Within r2SCAN+SOC, MnNi2Cu (I4/mmm) is found to have a MCA constant of 0.38 MJ/m³, a magnetocrystalline anisotropy energy of 0.11 meV per magnetic atom, a μ₀H_K of 0.83 T, a κ (magnetic hardness) of 0.60, a theoretical limit of the magnetic energy product (BH)_max of 265 kJ/m³ and a μ₀M_spin of 1.15 T.

potassium manganese telluride (KMnTe$_2$) (I$\bar{4}$m2) was studied in r2SCAN+SOC, where its MCA constant equals -0.89 MJ/m³, its magnetocrystalline anisotropy energy equals -0.72 meV per magnetic atom and its μ₀M_spin equals 0.36 T.